With DFT (r2SCAN), we obtain for Ba4N2BrI (R-3m) a volume of the conventional unit cell (hexagonal axes) of 735.4 Å³, a number of formula units Z of 3 and a volume per atom of 30.64 Å³.